At the r2SCAN+rVV10 level, a-AgSiS (atomic ratio Ag:Si:S = 16:26:58) (remark: a learned potential made the glass) shows a mean Born charge (Ag) of 1.01 e, a mean Born charge (S) of -1.48 e and a mean Born charge (Si) of 2.70 e.
According to r2SCAN+rVV10, amorphous Si46Sn15Te39 (remark: a learned potential made the glass) has a mean Born charge (Si) of 0.67 e, a mean Born charge (Sn) of 2.74 e and a mean Born charge (Te) of -1.85 e.
At the r2SCAN+rVV10 level, a-GeAsSe (atomic ratio Ge:As:Se = 7:31:62) (remark: a learned potential made the glass) shows a mean Born charge (As) of 1.67 e, a mean Born charge (Ge) of 2.45 e and a mean Born charge (Se) of -1.12 e.